{"compound": "CoBO3", "space_group": "R-3c", "system": "S on O's site, in equilibrium with the phases into which the crystal would decompose", "method": "r2SCAN with HSE06 band edges", "charge-state 0 formation energy (E_F at the VB maximum) [eV]": 7.45}
{"compound": "LiNbO3-type MgTiO3", "space_group": "R3c", "system": "Mg vacancy, in the growth that favours it most", "method": "r2SCAN with HSE06 band edges", "charge-state +2 formation energy (E_F at the VB maximum) [eV]": 1.94, "charge-state +1 formation energy (E_F at the VB maximum) [eV]": 3.03, "charge-state -2 formation energy (E_F at the VB maximum) [eV]": 6.94}
{"compound": "hexagonal BaAl2O4", "space_group": "P6_3, No. 173", "system": "native aluminum interstitial, at the chemical potential limit most favorable to the defect", "method": "r2SCAN with HSE06 band edges", "remark": "further charges may be stable", "charge-state +3 formation energy (E_F at the VB maximum) [eV]": -9.57, "charge-state 0 formation energy (E_F at the VB maximum) [eV]": 4.07, "charge-state -1 formation energy (E_F at the VB maximum) [eV]": 9.92}
{"compound": "As2Se3", "space_group": "C2/m", "system": "Sn on As's site, site 4i at 0.3 0 0.86, in the growth that favours it most", "method": "r2SCAN+rVV10 with HSE06 band edges", "remark": "further charges may be stable", "charge-state +1 formation energy (E_F at the VB maximum) [eV]": -0.17}
{"compound": "Ga2GeO5", "space_group": "Cmcm, No. 63", "system": "gallium vacancy, at the chemical potential limit most favorable to the defect", "method": "r2SCAN with HSE06 band edges", "charge-state +3 formation energy (E_F at the VB maximum) [eV]": 0.51, "charge-state +2 formation energy (E_F at the VB maximum) [eV]": 2.19, "charge-state +1 formation energy (E_F at the VB maximum) [eV]": 3.58, "charge-state 0 formation energy (E_F at the VB maximum) [eV]": 5.10, "charge-state -2 formation energy (E_F at the VB maximum) [eV]": 8.65, "charge-state -3 formation energy (E_F at the VB maximum) [eV]": 11.41}
{"compound": "aluminum selenide Al2Se3", "space_group": "Cc, No. 9", "system": "arsenic incorporated on the selenium sublattice, 4a position (0.36, 0.41, 0.12), optimal growth conditions for forming this defect", "method": "r2SCAN with HSE06 band edges", "remark": "further charges may be stable", "charge-state +2 formation energy (E_F at the VB maximum) [eV]": 1.56, "charge-state +1 formation energy (E_F at the VB maximum) [eV]": 1.30, "charge-state 0 formation energy (E_F at the VB maximum) [eV]": 0.97, "charge-state -1 formation energy (E_F at the VB maximum) [eV]": 1.90}
{"compound": "ordered Mg0.125Zn0.875O", "space_group": "P3m1, No. 156", "system": "nitrogen incorporated on the oxygen sublattice, 1b site (1/3, 2/3, 0.88), under the growth conditions most favorable for the defect", "method": "r2SCAN with HSE06 band edges", "remark": "further charges may be stable", "charge-state 0 formation energy (E_F at the VB maximum) [eV]": 2.41, "charge-state -1 formation energy (E_F at the VB maximum) [eV]": 4.12}
{"compound": "α-Bi2Te3", "system": "tellurium on the bismuth site, at the chemical potential limit most favorable to the defect", "method": "r2SCAN+rVV10 with HSE06 band edges", "charge-state +1 formation energy (E_F at the VB maximum) [eV]": 0.14, "charge-state 0 formation energy (E_F at the VB maximum) [eV]": 0.84, "charge-state -1 formation energy (E_F at the VB maximum) [eV]": 1.20}
{"compound": "ordered Ga0.25Al0.75N", "space_group": "P-43m, No. 215", "system": "nitrogen on the gallium site, at the chemical potential limit most favorable to the defect", "method": "r2SCAN with HSE06 band edges", "charge-state +2 formation energy (E_F at the VB maximum) [eV]": 5.73, "charge-state +1 formation energy (E_F at the VB maximum) [eV]": 6.97, "charge-state 0 formation energy (E_F at the VB maximum) [eV]": 9.19, "charge-state -1 formation energy (E_F at the VB maximum) [eV]": 12.05, "charge-state -2 formation energy (E_F at the VB maximum) [eV]": 16.33}
{"compound": "Al6Ge5", "space_group": "R-3c", "system": "N on Ge's site, site 12c at 0 0 0.14, in the growth that favours it most", "method": "r2SCAN with HSE06 band edges", "remark": "further charges may be stable", "charge-state +1 formation energy (E_F at the VB maximum) [eV]": 2.98, "charge-state 0 formation energy (E_F at the VB maximum) [eV]": 3.42, "charge-state -1 formation energy (E_F at the VB maximum) [eV]": 3.96, "charge-state -2 formation energy (E_F at the VB maximum) [eV]": 4.47, "charge-state -3 formation energy (E_F at the VB maximum) [eV]": 5.13}
{"compound": "AgNiSbS3", "space_group": "P2_12_12_1, No. 19", "system": "silver on the nickel site, at the chemical potential limit most favorable to the defect", "method": "r2SCAN with HSE06 band edges", "charge-state -1 formation energy (E_F at the VB maximum) [eV]": 1.49}
{"compound": "potassium lithium yttrium fluoride KLiYF5", "space_group": "P2_1/c, No. 14", "system": "barium incorporated on the potassium sublattice, at the chemical potential limit most favorable to the defect", "method": "r2SCAN with HSE06 band edges", "charge-state +1 formation energy (E_F at the VB maximum) [eV]": -7.04, "charge-state 0 formation energy (E_F at the VB maximum) [eV]": 1.67, "charge-state -1 formation energy (E_F at the VB maximum) [eV]": 10.92}
{"compound": "BaGa2Si2O8", "space_group": "C2/c, No. 15", "system": "interstitial hydrogen atom, at the chemical potential limit most favorable to the defect", "method": "r2SCAN with HSE06 band edges", "charge-state +1 formation energy (E_F at the VB maximum) [eV]": -2.25, "charge-state -1 formation energy (E_F at the VB maximum) [eV]": 6.49}
{"compound": "Sr3Al3Ge2SbO14", "space_group": "P321", "system": "La on Sr's site, in the growth that favours it most", "method": "r2SCAN with HSE06 band edges", "charge-state +1 formation energy (E_F at the VB maximum) [eV]": -3.28, "charge-state -1 formation energy (E_F at the VB maximum) [eV]": 5.95}
{"compound": "yttrium aluminum oxide Y3AlO6", "space_group": "Cmc2_1, No. 36", "system": "silicon incorporated on the aluminum sublattice, at the chemical potential limit most favorable to the defect", "method": "r2SCAN with HSE06 band edges", "charge-state +1 formation energy (E_F at the VB maximum) [eV]": -3.90, "charge-state -1 formation energy (E_F at the VB maximum) [eV]": 6.57}
{"compound": "Au3ScO6", "space_group": "P-1", "system": "Cl on O's site, site 2i at 0.24 0.69 0.15, in equilibrium with the phases into which the crystal would decompose", "method": "r2SCAN with HSE06 band edges", "charge-state +1 formation energy (E_F at the VB maximum) [eV]": 1.30, "charge-state 0 formation energy (E_F at the VB maximum) [eV]": 3.02, "charge-state -1 formation energy (E_F at the VB maximum) [eV]": 5.27}
{"compound": "calcium lutetium oxide CaLu2O4", "space_group": "Pnma, No. 62", "system": "interstitial hydrogen atom, at the chemical potential limit most favorable to the defect", "method": "r2SCAN with HSE06 band edges", "remark": "further charges may be stable", "charge-state +1 formation energy (E_F at the VB maximum) [eV]": -1.68, "charge-state -1 formation energy (E_F at the VB maximum) [eV]": 4.93}
{"compound": "15R-SiC", "system": "interstitial hydrogen atom, at the chemical potential limit most favorable to the defect", "method": "r2SCAN with HSE06 band edges", "charge-state +1 formation energy (E_F at the VB maximum) [eV]": 1.32, "charge-state 0 formation energy (E_F at the VB maximum) [eV]": 3.73, "charge-state -1 formation energy (E_F at the VB maximum) [eV]": 4.98}
{"compound": "w-BN", "space_group": "P6_3mc, No. 186", "system": "interstitial lithium atom, at the chemical potential limit most favorable to the defect", "method": "r2SCAN with HSE06 band edges", "charge-state +1 formation energy (E_F at the VB maximum) [eV]": 1.54, "charge-state 0 formation energy (E_F at the VB maximum) [eV]": 7.95}
{"compound": "BaZn(CO3)F2", "space_group": "P6_3/m, No. 176", "system": "sulfur incorporated on the fluorine sublattice, at the chemical potential limit most favorable to the defect", "method": "r2SCAN with HSE06 band edges", "remark": "further charges may be stable", "charge-state +2 formation energy (E_F at the VB maximum) [eV]": -0.11, "charge-state 0 formation energy (E_F at the VB maximum) [eV]": 3.02, "charge-state -1 formation energy (E_F at the VB maximum) [eV]": 6.06}
{"compound": "rhombohedral B4C", "system": "silicon incorporated on the carbon sublattice, 3a position (0, 0, 0), optimal growth conditions for forming this defect", "method": "r2SCAN with HSE06 band edges", "remark": "further charges may be stable", "charge-state +1 formation energy (E_F at the VB maximum) [eV]": -0.35, "charge-state 0 formation energy (E_F at the VB maximum) [eV]": 0.56}
{"compound": "zircon-type YPO4", "system": "lanthanum incorporated on the yttrium sublattice, at the chemical potential limit most favorable to the defect", "method": "r2SCAN with HSE06 band edges", "charge-state 0 formation energy (E_F at the VB maximum) [eV]": 0.61, "charge-state -1 formation energy (E_F at the VB maximum) [eV]": 8.56}
{"compound": "Ruddlesden–Popper Sr3Ti2O7", "space_group": "I4/mmm, No. 139", "system": "promethium incorporated on the strontium sublattice, site 4e, (x, y, z) = (0, 0, 0.18), μ limit with the lowest defect E_form", "method": "r2SCAN with HSE06 band edges", "remark": "Its formation energy is below zero at every Fermi level, so either the crystal takes up this defect in bulk, or a competing phase that would limit it isn't listed", "charge-state +1 formation energy (E_F at the VB maximum) [eV]": -3.81, "charge-state 0 formation energy (E_F at the VB maximum) [eV]": -0.37}
{"compound": "KBaYSi2O7", "space_group": "P2_1/c, No. 14", "system": "potassium vacancy, at the chemical potential limit most favorable to the defect", "method": "r2SCAN with HSE06 band edges", "remark": "further charges may be stable", "charge-state 0 formation energy (E_F at the VB maximum) [eV]": 1.66, "charge-state -1 formation energy (E_F at the VB maximum) [eV]": 3.05}